DFT results

| Crystal | Theory | Remark | Result |
|---|---|---|---|
| amorphous Si64H25C11 at 2.160 g/cm³ | r²SCAN+rVV10 | a learned potential made the glass | Young modulus 98.413 GPa; average nearest-neighbor bond length 2.262 angstrom; formation energy per atom 0.180 eV atom⁻¹; hydrostatic pressure P 1.046 GPa |
| non-crystalline Si0.28C0.61N0.05H0.06 (2.060 g/cm3) | r²SCAN+rVV10 | a learned potential made the glass | Young modulus 142 GPa; CN_avg 3.34; average nearest-neighbor bond length 1.746 angstrom; formation energy per atom 0.376 eV atom⁻¹; hydrostatic pressure P -3.2 GPa |
| amorphous Si79C21 at 2.414 g/cm³ | r²SCAN+rVV10 | a learned potential made the glass | Young modulus 136.933 GPa; average nearest-neighbor bond length 2.191 angstrom; formation energy per atom 0.255 eV atom⁻¹; hydrostatic pressure P -3.788 GPa |
| non-crystalline Si0.74C0.15N0.11 (2.215 g/cm3) | r²SCAN+rVV10 | a learned potential made the glass | Young modulus 116.040 GPa; average nearest-neighbor bond length 2.148 angstrom; formation energy per atom 0.113 eV atom⁻¹; hydrostatic pressure P -5.778 GPa |
| non-crystalline Si0.05C0.87H0.08 (2.998 g/cm3) | r²SCAN+rVV10 | a learned potential made the glass | Young modulus 541 GPa; CN_avg 3.75; average nearest-neighbor bond length 1.568 angstrom; formation energy per atom 0.550 eV atom⁻¹; hydrostatic pressure P 13 GPa |
| non-crystalline Si0.08B0.5N0.19H0.23 (1.718 g/cm3) | r²SCAN+rVV10 | a learned potential made the glass | Young modulus 91.707 GPa; CN_avg 4.288; average nearest-neighbor bond length 1.723 angstrom; formation energy per atom -0.287 eV atom⁻¹; hydrostatic pressure P -1.612 GPa |